DFT results

Formula, Symmetry, Method, Result
cubic La3Hg3Sb4, I-43d, PBEsol, unit cell volume (40 atoms) 1110 Å³; volume per atom 27.75 Å³
tetragonal CsRbK2Na4Se4, I4mm, HSE06, unit cell volume 743.6 Å³; number of formula units Z 2
B2 nickel monoaluminide, Pm-3m, PBE, unit cell volume 24.26 Å³; number of atoms in the cell 2
orthorhombic BaSr2Au8Sn3, Pnnm, r2SCAN, unit cell volume (28 atoms) 662.5 Å³
tetragonal Ho2Pd2Pb, P4/mbm, r2SCAN, unit cell volume 219.0 Å³; number of atoms in the cell 10; volume per atom 21.90 Å³
triclinic MgCdPbSiPAs3, P1, PBEsol, unit cell volume (8 atoms) 204.0 Å³
orthorhombic Mg4SnTe5, Imm2, PBEsol, unit cell volume 706.8 Å³; number of formula units Z 2; volume per atom 35.34 Å³
orthorhombic In3PAsSb, Imm2, PBE, unit cell volume (Z = 2) 368.2 Å³
HgI2, I41/amd, r2SCAN+rVV10, unit cell volume (48 atoms) 1931 Å³
rhombohedral CrAsTe3, R-3m, r2SCAN+rVV10, "unit cell volume (hexagonal axes, Z = 6) 811.2 Å³"
Nb2O5, P21/c, r2SCAN, unit cell volume (Z = 4) 367.9 Å³
tetragonal Ti5Ni4P4, I4/m, r2SCAN, unit cell volume 330.7 Å³; number of atoms in the cell 26
monoclinic InAlN2, Pm, SevenNet-0 (machine-learned potential), unit cell volume 211.6 Å³; number of formula units Z 4; volume per atom 13.23 Å³
Zr5TiN6, C2/m, r2SCAN, unit cell volume (24 atoms) 280.1 Å³
Cs2AuI4, P4/mmm, r2SCAN+rVV10, unit cell volume (7 atoms) 344.3 Å³
tetragonal Au2Cu2SnSb, I4mm, r2SCAN+D3(BJ)-ATM+SOC, unit cell volume 217.1 Å³; number of atoms in the cell 12
tetragonal HfZr2GeS8, P-4m2, MACE-MPA-0 (machine-learned potential), unit cell volume (12 atoms) 247.3 Å³; volume per atom 20.61 Å³
rhombohedral Sc4RuIr2Sn, R-3m, r2SCAN, unit cell volume (hexagonal axes) 426.5 Å³; number of atoms in the cell 24
NaCl-type zinc(II) sulfide, -, r2SCAN+rVV10, unit cell volume (8 atoms) 128.2 Å³; volume per atom 16.03 Å³
tetragonal Mo5RuGe2, P-4m2, MACE-MPA-0 (machine-learned potential), unit cell volume 120.8 Å³; number of atoms in the cell 8
orthorhombic YbRhIn2, Cmcm, r2SCAN, unit cell volume 347.4 Å³; number of atoms in the cell 16; volume per atom 21.71 Å³
triclinic YScAl2N4, P1, MACE-MPA-0 (machine-learned potential), unit cell volume 182.0 Å³; number of formula units Z 2; volume per atom 11.37 Å³
hexagonal Ca6PdGe2, P-62m, r2SCAN, unit cell volume (9 atoms) 249.5 Å³
cubic LiVIrAl, F-43m, MS2, unit cell volume (Z = 4) 210.2 Å³
EuYBiAuO6, P1, r2SCAN, unit cell volume 144.2 Å³; number of formula units Z 1; volume per atom 14.42 Å³
hexagonal HfCuGe, P6_3/mmc, HSE06, unit cell volume (6 atoms) 95.85 Å³; volume per atom 15.97 Å³
hexagonal cadmium(II) sulfide, P6_3mc, OFR2, unit cell volume 400.6 Å³; number of formula units Z 8
CuGa3Sb2Se2, P-4m2, PET-OMat-S (machine-learned potential), unit cell volume 210.0 Å³; number of formula units Z 1; volume per atom 26.24 Å³
monoclinic BaCuN, C2/c, r2SCAN+rVV10, unit cell volume 730.4 Å³; number of formula units Z 12
tetragonal Hf4MnIr3, I4/mmm, r2SCAN, unit cell volume 272.5 Å³; number of atoms in the cell 16; volume per atom 17.03 Å³
hexagonal K2HgZnAs2, P-6m2, r2SCAN+rVV10, unit cell volume (6 atoms) 165.7 Å³
Li2Ni3TiO6, Fmmm, r2SCAN+U, unit cell volume (96 atoms) 864.0 Å³; volume per atom 9.000 Å³